Calculations on RbKSiTe<sub>2</sub>S (C2/m) with r²SCAN+rVV10 shifted to the HSE06 gap yield a computed onset–gap separation (E<sub>onset</sub> − E<sub>gap</sub>) of 0.51 eV, an energy at which direct absorption first reaches 10 per micrometre of 3.51 eV, an absorption coefficient at 589 nm from direct transitions of 0.00 per μm and a theoretical maximum power conversion efficiency of a 0.5 μm thick solar cell from direct absorption of 3.9 %.
With HSE06, we obtain for the LaAuZnAs<sub>2</sub>(11-20) surface (P3m1) (6.5 Å film) (remark: doubtful: it includes the strain energy of another functional's geometry) an E<sub>surf</sub> of 0.72 J/m^2.
Calculations on RbMn4O8 (C2/m) with r²SCAN (remark: the magnetic order is undecided) yield a net magnetization of 0.00 μ_B/atom.
With HSE06, we obtain for CsScS<sub>2</sub> (P6<sub>3</sub>/mmc) a lattice parameter a of 3.878 Å, a c-axis length of 15.84 Å, a theoretical density of 3.895 g/cm³, an average nearest-neighbor distance of 2.825 Å, a smallest first-neighbour distance of sulfur of 2.627 Å and a maximum distance from S to its first-shell neighbors of 2.627 Å.
With r²SCAN+rVV10 shifted to the HSE06 gap, we obtain for AlGeSe (R-3m) a zero-frequency electronic refractive index of 2.83, an ion-clamped dielectric constant of 8.02, a refractive index at 589 nm of 3.16, a long-wavelength refractive-index anisotropy of 0.105, a birefringence at 589 nm of 0.094 and an energy at which direct absorption first reaches 1 per micrometre of 1.86 eV.
Calculations on Pd<sub>2</sub>CuIn (I4/mmm) with r²SCAN yield an interband part of Im ε(ω) at a photon energy of 3 eV of 8.1 and an interband part of Im ε(ω) at a photon energy of 5 eV of 5.8.
Calculations on the Cu<sub>3</sub>POSe<sub>3</sub>(010) surface (Cm) (top layer Cu, then Se) with r²SCAN yield a work function Φ of 5.51 eV.
Calculations on Ca<sub>4</sub>Ag<sub>2</sub>Sn (R-3m) with r²SCAN yield a NN Ca–Ag separation of 3.16 Å and a NN Ca–Sn separation of 3.25 Å.
Calculations on ordered CdSn<sub>0.5</sub>Si<sub>0.5</sub>P<sub>2</sub> (I-4) (+1.2% biaxial strain in the (110) plane) with r²SCAN+SOC yield a computed direct gap E<sub>g</sub>,dir of 1.459 eV.
With r²SCAN, we obtain for BaPd<sub>2</sub>GaSn (P4/nmm) a heat of formation of -0.71 eV per atom.
With r²SCAN + spin-orbit coupling, we obtain for Cu<sub>3</sub>TaTe<sub>2</sub>Se<sub>2</sub> (Cmm2) an undoped thermopower S at 900 K with relaxation time inversely proportional to the DOS of 631 uV/K.
With r²SCAN, we obtain for calcium peroxide (CaO<sub>2</sub>) (Pna2<sub>1</sub>) a stiffness coefficient c<sub>44</sub> of 45.2 GPa, a stiffness coefficient c<sub>55</sub> of 50.4 GPa and a stiffness coefficient c<sub>66</sub> of 71.4 GPa.